Q: What does DFT-LDA give for HfTeS4 (space group C2/m)?
A: The cell volume (12 atoms) is 265.0 Å³.

Task: estimate the DFT (PBE) result for In5GaN5Sb (space group P3m1).
Answer: cell volume 217.8 Å³, number of formula units Z 1 and volume per atom 18.15 Å³

Q: What does MACE-MPA-0 (machine-learned potential) give for Na2CdSe2O6 (space group R-3m)?
A: The cell volume (hexagonal axes, Z = 3) is 511.8 Å³.

Q: What does r2SCAN meta-GGA give for Nb2Al (space group I4/mmm)?
A: The cell volume (6 atoms) is 104.5 Å³.

Task: estimate the r2SCAN meta-GGA result for MgNb4FeGa18 (space group Cmmm).
Answer: cell volume (48 atoms) 757.4 Å³

Q: What does optB88-vdW give for NbP (space group P-6m2)?
A: The cell volume is 32.62 Å³ and the number of atoms in the cell is 2.

Task: estimate the r2SCAN meta-GGA result for CrSi (space group P213).
Answer: cell volume 94.66 Å³, number of formula units Z 4 and volume per atom 11.83 Å³

Q: What does DFT (PBEsol) give for RuCo3Si8 (space group C2/m)?
A: The cell volume is 313.5 Å³, the number of formula units Z is 2 and the volume per atom is 13.06 Å³.

Task: estimate the HISS result for IrPb (space group Cmcm).
Answer: cell volume (8 atoms) 163.1 Å³

Q: What does DFT (PBEsol) give for Ba3Zn11 (space group Immm)?
A: The cell volume (Z = 2) is 582.6 Å³.

Q: What does DFT (PBEsol) give for In2PAs (space group P3m1)?
A: The cell volume is 107.1 Å³ and the number of formula units Z is 1.

Task: estimate the r2SCAN meta-GGA result for BaCaSbF7 (space group P21/c).
Answer: cell volume 646.8 Å³ and number of formula units Z 4